Calculated properties

Cu$_2$Y$_4$SrBaO$_{10}$ [Pmc2$_1$] was studied in r2SCAN meta-GGA, where its magnetic moment equals 0.00 μB per formula unit.
AlYCs$_2$O$_4$ [Pca2$_1$] was studied in r2SCAN meta-GGA, where its net moment equals 0.00 μB per formula unit.
Bi$_2$SiTe$_5$ [P2/m] was studied in r2SCAN+rVV10, where its magnetic moment equals 0.00 μB/formula unit.
Mo4Cr2Ge3C3 [C2/c] was studied in r2SCAN meta-GGA, where its total magnetic moment equals 0.00 μB/formula unit.
Ta12O29(PO4) [C2] was studied in r2SCAN meta-GGA, where its magnetic moment equals 0.86 μB per formula unit.
HgCoAs2O7 [C2/c] was studied in r2SCAN meta-GGA, where its total magnetic moment equals 0.00 μB per formula unit.
PdTl$_2$Cl$_3$F [Amm2] was studied in r2SCAN+rVV10, where its magnetic moment per formula unit equals 0.00 μB.
Within GGA-PBEsol, MnCoP [P-62m] is found to have a net magnetic moment per formula unit of 2.92 μB.
AuLa [Cmcm] was studied in r2SCAN+rVV10, where its net moment equals 0.00 μB per formula unit.
FrIF [P2$_1$/c] was studied in r2SCAN+rVV10, where its net magnetic moment equals 0.00 μB per formula unit.
Within r2SCAN+U, CoLiP$_3$O$_9$ [P2$_1$] (remark: the magnetic order is undecided) is found to have a net magnetic moment of 3.00 μB per formula unit.
Within GGA-PBE, In$_6$Te$_4$Se$_5$ [Cm] is found to have a net moment per formula unit of 0.00 μB.
Within HSE06 hybrid DFT, ThBi$_2$O$_4$F$_2$ [Cmcm] is found to have a net moment of 0.00 μB/formula unit.
SnCo$_4$Zr$_3$ [I4$_1$/amd] was studied in r2SCAN meta-GGA, where its magnetic moment equals 4.0 μB per formula unit.
Within DFT-LDA, RhSrO$_4$ [C2/c] (remark: another spin order may be lower) is found to have a net magnetic moment per formula unit of 1.71 μB.
Within r2SCAN meta-GGA, FeNi [C2/m] is found to have a total magnetic moment of 3.55 μB/formula unit.
AgBa2Fe2N3 [#9] was studied in HSE06 hybrid DFT, where its net magnetic moment equals 0.00 μB/formula unit.
AgLi$_5$As$_2$ [Pm] was studied in HSE06 hybrid DFT, where its magnetic moment per formula unit equals 0.00 μB.
Within r2SCAN+rVV10, CaBaSi [Pnma] is found to have a total spin moment per formula unit of 0.00 μB.
Within r2SCAN+U, Li$_2$Mn$_2$S$_3$O$_{12}$ [Pbcn] is found to have a total magnetic moment per formula unit of 0.00 μB.
Within r2SCAN+rVV10, Mg$_8$Bi$_2$Te$_5$ [I-4m2] is found to have a total spin moment of 0.00 μB per formula unit.
Within AM05, Fe2Co2Ni3Au5 [Cm] (remark: another spin order may be lower) is found to have a total magnetic moment of 10.82 μB per formula unit.
Within r2SCAN meta-GGA, Sc3NiAl3Si2 [P-62m] is found to have a total spin moment of 0.00 μB per formula unit.
RuCoNi2 [Cc] was studied in DFT-LDA (remark: another spin order may be lower), where its total spin moment per formula unit equals 2.50 μB.